When trigonal Sr₆Au₂N₃Cl (space group P3̄m1) is calculated with r²SCAN, the unit cell volume (Z = 1) is 286.0 Å³ and the volume per atom is 23.83 Å³.
We ran r²SCAN on tetragonal Ba₂PtH₂ (space group I4/mmm) and found that its unit cell volume (Z = 2) is 230.2 Å³.